First-principles data

Calculations on rhombohedral SnBi2 (space group R-3m) with r2SCAN yield a cell volume V (hexagonal axes, 18 atoms) of 698.4 Å³.
With PBEsol, we obtain for tetragonal Th3Si2 (space group P4/mbm) a cell volume V of 247.8 Å³, a number of atoms in the cell of 10 and a volume per atom of 24.78 Å³.
With LAK, we obtain for tetragonal Hf4AgCu (space group P4/mmm) a volume of the unit cell (6 atoms) of 122.6 Å³.
With LAK, we obtain for zinc blende AlAs (space group F-43m) a conventional cell volume (8 atoms) of 188.4 Å³.
Calculations on orthorhombic BiPS4 (space group Ibca) with r2SCAN+rVV10 yield a conventional cell volume of 2290 Å³ and a number of formula units Z of 16.
Calculations on tetragonal Hg2Cd (space group I4/mmm) with CHGNet 0.3.0 (machine-learned potential) yield a unit cell volume of 154.8 Å³ and a number of formula units Z of 2.
With r2SCAN, we obtain for monoclinic Mg3AsBr3 (space group Pm) a unit cell volume (Z = 1) of 217.7 Å³.
With WC, we obtain for trigonal WVN (space group P3m1) a volume of the unit cell (3 atoms) of 33.86 Å³.
With r2SCAN+rVV10, we obtain for Cs3NaNp2Se6 (space group C2/m) a unit cell volume of 789.6 Å³, a number of formula units Z of 2 and a volume per atom of 32.90 Å³.
With r2SCAN+SOC, we obtain for RuWN (space group Imma) a cell volume V of 140.4 Å³ and a number of atoms in the cell of 12.
Calculations on monoclinic Bi2WO7 (space group P2) with r2SCAN+rVV10 yield a unit cell volume (80 atoms) of 1154 Å³.
Calculations on orthorhombic Nb3FeCu (space group Fmmm) with PBEsol yield a unit-cell volume of 621.6 Å³ and a number of formula units Z of 8.
With r2SCAN+U+rVV10, we obtain for Rb2MoI2Br4 (space group C2/m) a cell volume (18 atoms) of 630.4 Å³ and a volume per atom of 35.02 Å³.
With HISS, we obtain for rhombohedral Hf2VMo2 (space group R-3m) a unit cell volume (hexagonal axes, Z = 3) of 261.8 Å³.
Calculations on monoclinic DyHoFeSn2 (space group C2/m) with PBE yield a volume of the unit cell of 475.8 Å³ and a number of atoms in the cell of 20.
With PBEsol, we obtain for orthorhombic Ba2CuO3 (space group Immm) a unit cell volume of 198.6 Å³ and a number of formula units Z of 2.